Calculated properties

| Crystal | Symmetry | Functional | Remark | ΔE_mix vs. I41md Ga₂S₂Se and I41md Ga₂Te₂Se [meV atom⁻¹] |
|---|---|---|---|---|
| Ga₂TeSSe | Cc, No. 9 | hybrid DFT (HSE06) | doubtful: the cell and its end members may not have kept one structure | -1.102 |